Simulation summary

Within r2SCAN+rVV10, RuSi(110) on a Si(110) substrate is found to have a work of separation W_sep of 3.07 J/m^2, a minimum atom–atom distance between film and substrate of 2.25 Å and an interfacial dipole energy of 0.34 eV. Within r2SCAN+rVV10, the interface between W(110) and YVO4(110) (remark: this method failed a lab check: a work of adhesion's change between two substrates) is found to have a work of separation W_sep of 1.69 J/m^2, a min(W_sep, 2γ_metal) of 1.69 J/m^2 and an equilibrium wetting angle θeq of 125 °.